Computed values

Task: estimate the r²SCAN result for Sr2Rh4PtSn3 in P-4m2, tetragonal.
Answer: computed energy gap 0.00 eV